Computed values

## InAlS3 (indium aluminum sulfide) in R3c, +2% (0001) biaxial strain, out-of-plane dimension fixed
PBEsol results
energy relative to the unstrained structure: 10.09 meV atom⁻¹
average in-plane stress (σxx + σyy)/2 (tensile > 0): 4.111 GPa

## MgZr3Ir2NiZn2 in Amm2
PBEsol results
bulk elastic modulus: 145 GPa

## NbS3-HP in P21/m
r2SCAN+rVV10 results
V/N: 19 Å^3/atom

## Mg2Ni2Al3 in C2/m
r2SCAN results
ε1 at 633 nm: 1.9
Im(ε) at 633 nm: 22

## BiGa3(BO3)4 in R32
r2SCAN shifted to the HSE06 gap results
ordinary refractive index at 589 nm: 1.95
refractive index at 589 nm for light polarized along c: 1.87

## Ti6RuGa3 intermetallic in P21/m
r2SCAN results
Bader volume averaged over Ti sites: 12.0 Å³
Bader volume averaged over Ru sites: 23.1 Å³
Bader volume averaged over Ga sites: 20.3 Å³

## ZnMnP2O7 in P21/c
r2SCAN+U results
enthalpy of formation: -2.4 eV per atom

## SnIrO4 (tin iridium oxide) in Cmmm, Mössbauer hyperfine parameters of 193Ir
r2SCAN results
δ(Ir) relative to metallic Ir: -1.02 mm/s

## CrCu3Se4 (chromium copper selenide) in P-43m
MACE-MPA-0 (machine-learned potential) results
Hill shear modulus: 14.53 GPa
VRH Young's modulus: 36.23 GPa
C11: 42.38 GPa
C12: 14.54 GPa
C44: 14.96 GPa
Hill-averaged Poisson ratio: 0.246

## AuAlS2 in P42/m
r2SCAN results
Debye temperature ΘD from the average sound velocity: 145.8 K

## Pb2IrO6 (lead iridium oxide) in P42/mnm, Va_O^{0}, μ_O at the O-rich limit
r2SCAN results
ΔEf: 2.5 eV

## MoIr5Ga4 intermetallic in P4/mmm
r2SCAN results
Bader volume averaged over Mo sites: 12.9 Å³
Bader volume averaged over Ir sites: 17.7 Å³
Bader volume averaged over Ga sites: 9.7 Å³